Calculated properties

formula & symmetry & method & result \\
\hline
CaGa₂IrRu & P4/nmm & r²SCAN & E_above_hull 83 meV/atom; cohesive energy (E_coh) 4.71 eV atom⁻¹; total DOS at the Fermi energy 0.45 per eV per atom; bare linear specific-heat coefficient γ_b 5.25 mJ/(mol K²); D_calc 8.69 g/cm^3; formation energy with SOC -0.460 eV atom⁻¹ \\
OSc₂YZr & P4/mmm & r²SCAN & E_above_hull 123 meV/atom; cohesive energy (E_coh) 5.31 eV atom⁻¹; total DOS at the Fermi energy 0.80 per eV per atom; bare linear specific-heat coefficient γ_b 9.40 mJ/(mol K²); D_calc 4.74 g/cm^3 \\
Rb2Au2PuSe4 & C2/m & r2SCAN+rVV10 & E_above_hull 50 meV/atom; cohesive energy (E_coh) 3.71 eV atom⁻¹; total DOS at the Fermi energy 0.31 per eV per atom; bare linear specific-heat coefficient γ_b 6.57 mJ/(mol K²); D_calc 7.64 g/cm^3; formation energy with SOC -1.065 eV atom⁻¹ \\
La₂N₃Nb₂ & C2/m & r²SCAN & E_above_hull 72 meV/atom; cohesive energy (E_coh) 6.27 eV atom⁻¹; total DOS at the Fermi energy 0.53 per eV per atom; bare linear specific-heat coefficient γ_b 8.75 mJ/(mol K²); D_calc 7.29 g/cm^3 \\
CN₂Sn & P6₃/mmc & r²SCAN & E_above_hull 277 meV/atom; cohesive energy (E_coh) 4.84 eV atom⁻¹; total DOS at the Fermi energy 0.02 per eV per atom; bare linear specific-heat coefficient γ_b 0.24 mJ/(mol K²); D_calc 4.01 g/cm^3; formation energy with SOC 0.277 eV atom⁻¹ \\
BiC₂PbSc₄ & P-6m2 & r²SCAN & E_above_hull 0.0 meV/atom; cohesive energy (E_coh) 5.32 eV atom⁻¹; total DOS at the Fermi energy 0.43 per eV per atom; bare linear specific-heat coefficient γ_b 8.16 mJ/(mol K²); D_calc 6.84 g/cm^3; formation energy with SOC -0.762 eV atom⁻¹ \\
Mg₃Rh & P6₃cm & r²SCAN & E_above_hull 4 meV/atom; cohesive energy (E_coh) 2.98 eV atom⁻¹; total DOS at the Fermi energy 0.41 per eV per atom; bare linear specific-heat coefficient γ_b 3.88 mJ/(mol K²); D_calc 3.96 g/cm^3 \\
AuPSr & P6₃/mmc & r²SCAN & E_above_hull 0.0 meV/atom; cohesive energy (E_coh) 3.92 eV atom⁻¹; total DOS at the Fermi energy 0.04 per eV per atom; bare linear specific-heat coefficient γ_b 0.30 mJ/(mol K²); D_calc 7.55 g/cm^3; formation energy with SOC -1.061 eV atom⁻¹ \\
Ca2Rh2Si & C2/c & r²SCAN & E_above_hull 0.0 meV/atom; cohesive energy (E_coh) 4.72 eV atom⁻¹; total DOS at the Fermi energy 0.50 per eV per atom; bare linear specific-heat coefficient γ_b 5.90 mJ/(mol K²); D_calc 5.19 g/cm^3 \\
Mg2Ni3Sb & R-3m & r²SCAN & E_above_hull 74 meV/atom; cohesive energy (E_coh) 3.55 eV atom⁻¹; total DOS at the Fermi energy 0.54 per eV per atom; bare linear specific-heat coefficient γ_b 7.62 mJ/(mol K²); D_calc 6.42 g/cm^3; formation energy with SOC -0.227 eV atom⁻¹ \\
Ge₂VZr₂ & P4/mbm & r²SCAN & E_above_hull 55 meV/atom; cohesive energy (E_coh) 5.51 eV atom⁻¹; total DOS at the Fermi energy 0.57 per eV per atom; bare linear specific-heat coefficient γ_b 6.70 mJ/(mol K²); D_calc 7.01 g/cm^3 \\
Pd6AuSn & P4/mmm & r²SCAN & E_above_hull 18 meV/atom; cohesive energy (E_coh) 4.19 eV atom⁻¹; total DOS at the Fermi energy 0.69 per eV per atom; bare linear specific-heat coefficient γ_b 12.96 mJ/(mol K²); D_calc 12.56 g/cm^3; formation energy with SOC -0.280 eV atom⁻¹ \\
SnSrZn & P6₃/mmc & r²SCAN & E_above_hull 0.0 meV/atom; cohesive energy (E_coh) 2.80 eV atom⁻¹; total DOS at the Fermi energy 0.13 per eV per atom; bare linear specific-heat coefficient γ_b 0.93 mJ/(mol K²); D_calc 5.33 g/cm^3; formation energy with SOC -0.621 eV atom⁻¹ \\
Ca₃Ga₂Rh & Pnma & r²SCAN & E_above_hull 38 meV/atom; cohesive energy (E_coh) 3.44 eV atom⁻¹; total DOS at the Fermi energy 0.60 per eV per atom; bare linear specific-heat coefficient γ_b 8.52 mJ/(mol K²); D_calc 3.89 g/cm^3 \\
CoNaO₈Pu₂ & Cmmm & r²SCAN & E_above_hull 150 meV/atom; cohesive energy (E_coh) 5.13 eV atom⁻¹; total DOS at the Fermi energy 0.04 per eV per atom; bare linear specific-heat coefficient γ_b 1.1 mJ/(mol K²); D_calc 7.68 g/cm^3; formation energy with SOC -2.294 eV atom⁻¹ \\
V5Ru2Rh & I4/mmm & r²SCAN & E_above_hull 50 meV/atom; cohesive energy (E_coh) 5.52 eV atom⁻¹; total DOS at the Fermi energy 0.97 per eV per atom; bare linear specific-heat coefficient γ_b 18.24 mJ/(mol K²); D_calc 8.65 g/cm^3 \\
AgAl₉Sc₂ & P4/mmm & r²SCAN & E_above_hull 57 meV/atom; cohesive energy (E_coh) 3.87 eV atom⁻¹; total DOS at the Fermi energy 0.33 per eV per atom; bare linear specific-heat coefficient γ_b 9.4 mJ/(mol K²); D_calc 3.61 g/cm^3 \\
Ba2Pd3ZnGe4 & P-4m2 & r²SCAN & E_above_hull 61 meV/atom; cohesive energy (E_coh) 3.94 eV atom⁻¹; total DOS at the Fermi energy 0.49 per eV per atom; bare linear specific-heat coefficient γ_b 11.6 mJ/(mol K²); D_calc 7.45 g/cm^3 \\
Ir₅Nb₄Ti & P4/mmm & r²SCAN & E_above_hull 5 meV/atom; cohesive energy (E_coh) 7.27 eV atom⁻¹; total DOS at the Fermi energy 0.70 per eV per atom; bare linear specific-heat coefficient γ_b 16.5 mJ/(mol K²); D_calc 14.65 g/cm^3; formation energy with SOC -0.661 eV atom⁻¹ \\
Bi₂La₄SeSn & P2/m & r2SCAN+rVV10 & E_above_hull 27 meV/atom; cohesive energy (E_coh) 4.96 eV atom⁻¹; total DOS at the Fermi energy 0.13 per eV per atom; bare linear specific-heat coefficient γ_b 2.40 mJ/(mol K²); D_calc 7.12 g/cm^3; formation energy with SOC -1.435 eV atom⁻¹ \\
PtRhScSn & F-43m & r²SCAN & E_above_hull 83 meV/atom; cohesive energy (E_coh) 5.50 eV atom⁻¹; total DOS at the Fermi energy 0.56 per eV per atom; bare linear specific-heat coefficient γ_b 5.28 mJ/(mol K²); D_calc 11.24 g/cm^3; formation energy with SOC -0.882 eV atom⁻¹ \\
BiLa₄Te₃ & Cmmm & r2SCAN+rVV10 & E_above_hull 1 meV/atom; cohesive energy (E_coh) 5.09 eV atom⁻¹; total DOS at the Fermi energy 0.55 per eV per atom; bare linear specific-heat coefficient γ_b 10.40 mJ/(mol K²); D_calc 6.93 g/cm^3; formation energy with SOC -1.711 eV atom⁻¹ \\
LaFeB & P4/nmm & r2SCAN+rVV10 & E_above_hull 42 meV/atom; cohesive energy (E_coh) 5.38 eV atom⁻¹; total DOS at the Fermi energy 0.33 per eV per atom; bare linear specific-heat coefficient γ_b 2.31 mJ/(mol K²); D_calc 6.23 g/cm^3 \\
Ag₃Ca₃In & C2/m & r²SCAN & E_above_hull 53 meV/atom; cohesive energy (E_coh) 2.80 eV atom⁻¹; total DOS at the Fermi energy 0.57 per eV per atom; bare linear specific-heat coefficient γ_b 9.45 mJ/(mol K²); D_calc 5.00 g/cm^3 \\